DFT results

| crystal | functional | unit cell volume (Z = 4) [Å³] |
|---|---|---|
| zinkosite (ZnSO4) | DFT-r2SCAN | 274.1 |